Calculated properties

We ran r2SCAN+SOC on AgAu2ISe3Te (space group #8) (uniaxial [001] strain of +3%, laterally clamped) and found that its calculated VBM–CBM gap is 0.7 eV.
We ran r2SCAN+rVV10 on C15H14BrNO3 (space group P-1) and found that its splitting of the top two valence bands is 0.14 eV.
When AcB4Cr3O12 (space group #155) is calculated with r2SCAN+U, the number of electrons in occupied 2p states per B atom is 1.0, the occupied B 2p band center relative to the valence band maximum is -5.21 eV, the number of electrons in occupied 2p states per O atom is 4.9 and the occupied O 2p band center relative to the valence band maximum is -3.60 eV.
When CdHg4Se8Zn3 (space group #160) is calculated with Stillinger-Weber (force field), the average volume per atom is 26 Å^3/atom.
We ran r2SCAN+U on Fe4MgO16P4 (space group #2) and found that its elastic stiffness constant C24 is 13.5 GPa, its elastic stiffness constant C25 is -4.4 GPa, its elastic stiffness constant C26 is -8.8 GPa, its elastic stiffness constant C34 is 8.9 GPa, its elastic stiffness constant C35 is -17.7 GPa and its elastic stiffness constant C36 is -1.2 GPa.
We ran DFT (PBEsol) on Rb2SrOsO6 (space group Fm-3m) and found that its arithmetic mean of the Voigt and Reuss shear moduli is 40.36 GPa, its isotropic Young's modulus in the Voigt–Reuss–Hill (VRH) scheme is 103.4 GPa, its C11 is 169.1 GPa, its C12 is 33.82 GPa, its C44 is 28.18 GPa and its Poisson's ratio from the Hill-averaged bulk and shear moduli is 0.281.
When Li on Ca's site in Ca2PdO4 (space group Pbam) is calculated with r2SCAN with HSE06 band edges (remark: further charges may be stable), the PL FWHM (300 K, electron capture, initial charge 0) is 0.44 eV.
When KO9P3Zn (space group #146) is calculated with r2SCAN meta-GGA, the Vzz(K) is -2.67 ×10²¹ V/m², the η of the EFG at K is 0.00, the modulus of the potassium nuclear quadrupole coupling e²Qq/h is 3.90 MHz, the highest zero-field quadrupole resonance frequency of the K nuclei is 1.95 MHz, the Vzz(Zn) is 0.41 ×10²¹ V/m² and the η of the EFG at Zn is 0.00.